TlHoS2 (R-3m) / a thermal average over PBEsol's bands (fitted to HSE06's) / electron conductivity mass m*c from the HSE06 band structure: 0.892 m₀
CaMg5P4 (P-3m1) / a thermal average over PBEsol's bands (fitted to HSE06's) / electron conductivity mass m*c from the HSE06 band structure: 0.443 m₀ / hole conductivity effective mass (HSE06 bands): 0.426 m₀